According to DFT (PBE), Ni4GeSi3 (R3) has a unit-cell volume (hexagonal axes) of 287.3 Å³ and a number of formula units Z of 3.
At the DFT (PBEsol) level, CuHf3Rh2 (#123) shows a volume of the unit cell (Z = 1) of 100.3 Å³.
At the r2SCAN meta-GGA level, B2DyFe5 (#71) shows a conventional cell volume of 187.5 Å³ and a number of formula units Z of 2.
According to r2SCAN meta-GGA, B2FeV2 (#127) has a volume of the conventional unit cell of 93.70 Å³ and a number of formula units Z of 2.
According to r2SCAN+rVV10, Be5Cd2Hg3Te10 (#33) has a unit cell volume of 2218 Å³ and a number of formula units Z of 4.
According to r2SCAN meta-GGA, Sb(BF4)F4 (Cmcm) has a cell volume of 559.2 Å³ and a number of formula units Z of 4.
According to r2SCAN meta-GGA, double perovskite Ba2ScNbO6 (Fm-3m) has a volume of the conventional unit cell (Z = 4) of 559.1 Å³.
At the SOGGA level, AsB2Sb (#160) shows a conventional cell volume (hexagonal axes, Z = 3) of 187.7 Å³ and a volume per atom of 15.64 Å³.
According to HSE06 hybrid DFT, AuPd2Zr (#139) has a unit cell volume (8 atoms) of 133.1 Å³.
According to DFT (PBEsol), S6SeSn4Te (#160) has a conventional cell volume (hexagonal axes) of 890.8 Å³ and a number of formula units Z of 3.
At the r2SCAN+rVV10 level, Se5SiV2 (#11) shows a unit cell volume (Z = 2) of 349.6 Å³.
At the MACE-MPA-0 (machine-learned potential) level, HfMg4O8Zr (#12) shows a cell volume of 339.1 Å³ and a number of formula units Z of 2.
According to DFT-LDA, Mg6NiGa2 (P-62m) has a unit cell volume of 165.4 Å³ and a number of formula units Z of 1.
At the r2SCAN meta-GGA level, CaTiAs2 (R-3m) shows a unit cell volume (hexagonal axes) of 253.9 Å³ and a number of atoms in the cell of 12.
At the DFT (PBEsol) level, BaNi3 (#166) shows a conventional cell volume (hexagonal axes, Z = 3) of 224.1 Å³.
According to DFT (PBEsol), BeHgSe5Zn3 (#44) has a cell volume V (20 atoms) of 448.6 Å³.
At the DFT (PBE) level, BaFe2P4 (#70) shows a volume of the conventional unit cell of 978.3 Å³ and a number of atoms in the cell of 56.
At the r2SCAN meta-GGA level, B4Mo2Ti (#71) shows a unit cell volume of 133.1 Å³ and a number of formula units Z of 2.
According to DFT (PBEsol), LaYAl2O6 (Imm2) has a cell volume V (Z = 2) of 210.0 Å³.
At the r2SCAN meta-GGA level, Cl6CsSrTl (#149) shows a cell volume V of 343.1 Å³, a number of formula units Z of 1 and a volume per atom of 38.13 Å³.
At the MACE-MPA-0 (machine-learned potential) level, PtNiSi (P3m1) shows a volume of the conventional unit cell (6 atoms) of 82.55 Å³ and a volume per atom of 13.76 Å³.
At the DFT (PBEsol) level, IrNi2Si6 (P-3m1) shows a unit cell volume (9 atoms) of 124.3 Å³.
According to r2SCAN meta-GGA, Hf2N3Ti (#71) has a unit cell volume of 132.5 Å³ and a number of formula units Z of 2.
According to r2SCAN+D4, ClNZn2 (#156) has a volume of the unit cell (4 atoms) of 65.40 Å³.
At the r2SCAN meta-GGA level, YSc2Al2 (Cmcm) shows a unit cell volume (20 atoms) of 441.2 Å³.
At the r2SCAN meta-GGA level, Cd5SeTe4 (#160) shows a cell volume V (hexagonal axes) of 1018 Å³, a number of atoms in the cell of 30 and a volume per atom of 33.92 Å³.
At the PET-OMat-S+D3(BJ) (machine-learned potential) level, Cd4STe3 (Pmm2) shows a unit-cell volume of 256.3 Å³ and a number of formula units Z of 1.
At the r2SCAN meta-GGA level, B5MgRh6 (#12) shows a conventional cell volume (24 atoms) of 284.9 Å³ and a volume per atom of 11.87 Å³.
At the rev-vdW-DF2 level, CdPSe3 (#148) shows a unit cell volume (hexagonal axes) of 748.6 Å³ and a number of formula units Z of 6.
At the r2SCAN meta-GGA level, LiSe2TlZn (#156) shows a unit cell volume of 120.1 Å³, a number of formula units Z of 1 and a volume per atom of 24.01 Å³.
At the DFT (PBEsol) level, ScLaBiAlO6 (R3) shows a volume of the unit cell (hexagonal axes, Z = 3) of 359.2 Å³ and a volume per atom of 11.97 Å³.
At the PET-OMat-S (machine-learned potential) level, MnO8SnTa2 (#12) shows a unit cell volume (24 atoms) of 362.3 Å³.